First-principles data

When the (10-1) surface of CuMg23Cd7GaO32 (space group Cm) is calculated with r²SCAN (remark: may be polar), the surface formation energy is 1.52 J m⁻².
When the (001) facet of lanthanum copper nickel oxide La2CuNiO5 (space group No. 13) is calculated with r2SCAN+U, the surface formation energy is 0.94 J m⁻².
We ran r²SCAN on the (110) ZrSi2O6 surface (space group No. 15) and found that its surface formation energy is 0.96 J m⁻².
We ran PET-MAD-S 1.6 (machine-learned potential) on the (001) intermetallic VMo4 surface (space group No. 12) (10.7 Å slab) and found that its surface formation energy is 3.36 J m⁻².
When the (0001) intermetallic Ru2Ir5 surface (space group No. 166) (alternative slab cut) is calculated with r²SCAN, the surface formation energy is 2.32 J m⁻².
When the (331) intermetallic AuBe2 surface (space group No. 227) is calculated with r²SCAN, the surface formation energy is 1.66 J m⁻².
We ran r2SCAN+rVV10 on the (110) facet of scandium zinc nitride Sc3Zn3N (space group No. 227) and found that its surface formation energy is 1.89 J m⁻².
When the (211) facet of silver aluminum telluride AgAlTe2 (space group No. 122) is calculated with r²SCAN, the surface formation energy is 0.42 J m⁻².